DFT (r2SCAN) predicts that dicalcium silicate (C2) has an energy above the ground-state hull of 83 meV per atom, an E_coh of 6.13 eV per atom and a crystallographic density Dx of 3.15 g cm⁻³. As measured, Ca2SiO4 (monoclinic (belite), P21/c) has a density of 3.28 g/cm³.
DFT (r2SCAN) predicts that LaRuAsN (P4/nmm) has an ε2^inter(3 eV) of 9.3 and an ε2^inter(5 eV) of 8.5.